We ran HSE12s+SOC on Heusler HfNi₂Al (110) (8.5-Å-thick slab) (remark: doubtful: it includes the strain energy of another functional's geometry) and found that its surface energy γ is 1.83 J m⁻².

We ran LDA on Cu₃SbTe₄ (100) (space group I-42m, tetragonal) (6.0-Å-thick slab) (remark: doubtful: it includes the strain energy of another functional's geometry) and found that its surface energy γ is 0.55 J m⁻².

We ran r²SCAN on Y₂As₄O₉ (010) (space group P-1, triclinic) (top layer YO, then AsO) and found that its surface energy γ is 0.73 J m⁻².

We ran r²SCAN on SrPt₂InSb (100) (space group P2₁/m, monoclinic) (9.4-Å-thick slab) and found that its surface energy γ is 0.77 J m⁻².

We ran r²SCAN on CaGdPd₂As₂ (120) (space group Pmn2₁, orthorhombic) (remark: perhaps lowered by a distortion) and found that its surface energy γ is 0.89 J m⁻².

When the (100) surface of K2TeCl6 (space group P21/c) is calculated with r2SCAN+rVV10, the surface energy γ is 0.17 J m⁻².

When Sc₃Pt₂Ag₃ (10-10) (space group P-62m, hexagonal) (18.8-Å-thick slab) is calculated with rev-vdW-DF2 (remark: doubtful: it includes the strain energy of another functional's geometry), the surface energy γ is 1.89 J m⁻².

When AgIn₂AsS₂ (001) (space group I-4m2, tetragonal) is calculated with r²SCAN (remark: may be polar), the surface energy γ is 0.96 J m⁻².

When Zr₃IrGa₅ (10-10) (space group P-62m, hexagonal) (11.5-Å-thick slab) is calculated with r²SCAN, the surface energy γ is 1.49 J m⁻².

When the (102) surface of Ag16BiGa7B8S32 (space group I-4) is calculated with r²SCAN, the surface energy γ is 0.36 J m⁻².

We ran r2SCAN+rVV10 on the (11-24) surface of EuZnGe (space group P63/mmc) and found that its surface energy γ is 1.18 J m⁻².

We ran r²SCAN on CsCuAu₄ (201) (space group Cmmm, orthorhombic) and found that its surface energy γ is 0.53 J m⁻².